Zn2Ni4VTiSb4 (space group P-42m) by r2SCAN meta-GGA → B_0 121 GPa
GeIr2Se5 (space group P2/m) by HSE06 + SOC → undoped Seebeck coefficient at 900 K in the density-of-states scattering model -600 uV/K
ordered Mg0.5Cd0.5O (space group I-42d) by r2SCAN meta-GGA → mean atomic volume 13.8 Å³/atom
Ga3Cu5Y2 (space group Ibam) by r2SCAN meta-GGA → resistivity × MFP, worst axis 16.8 ×10⁻¹⁶ Ω m²